Simulation summary

1. SnWS3Se (C2/m, No. 12): r²SCAN+D3(BJ) volume of the conventional unit cell (Z = 4) 519.7 Å³
2. Gd3Cu2AgO6 (C2/m, No. 12): DFT-PBEsol volume of the conventional unit cell 386.0 Å³, number of atoms in the cell 24
3. rock-salt InN (Fm-3m): DFT (r2SCAN) volume of the conventional unit cell 100.9 Å³, number of formula units Z 4
4. AgHgZnInSeS3 (P222_1, No. 17): DFT (r2SCAN) volume of the conventional unit cell (Z = 2) 388.5 Å³
5. Cs2ZrCl6 (caesium zirconium chloride) (Fm-3m, No. 225): DFT-PBEsol volume of the conventional unit cell (36 atoms) 1113 Å³
6. ordered Al0.25In0.5Ga0.25P0.25Sb0.75 (Pm, No. 6): MACE-MPA-0 (machine-learned potential) volume of the conventional unit cell 245.0 Å³, number of atoms in the cell 8
7. BeZnSe2 (P-4m2): DFT-PBEsol volume of the conventional unit cell (4 atoms) 78.01 Å³, volume per atom 19.50 Å³
8. La2PdCuSb2O2 (P-4m2): MACE-MPA-0 (machine-learned potential) volume of the conventional unit cell 164.7 Å³, number of atoms in the cell 8
9. MnAlGe (manganese aluminum germanide) (Pnma, No. 62): DFT (r2SCAN) volume of the conventional unit cell (12 atoms) 153.9 Å³
10. CdAlSiP3 (P21): r²SCAN+rVV10 volume of the conventional unit cell (Z = 4) 499.4 Å³
11. BaNiBr6 (R-3m, No. 166): PET-OMAD-S (machine-learned potential) volume of the conventional unit cell (hexagonal axes) 656.5 Å³, number of atoms in the cell 24
12. CsH2AsO4 (caesium dihydrogen arsenate) (P2_1/m, No. 11): r²SCAN+rVV10 volume of the conventional unit cell (16 atoms) 236.9 Å³